| Crystal | Symmetry | Case | Functional | Calculated energy of the lowest optically active exciton (with Eg from G0W0) [eV] |
|---|---|---|---|---|
| SnO(SeO₄) | C2/c, monoclinic | gap: G0W0 | the Bethe-Salpeter equation (on r²SCAN's bands, from G0W0's gap) | 4.37 |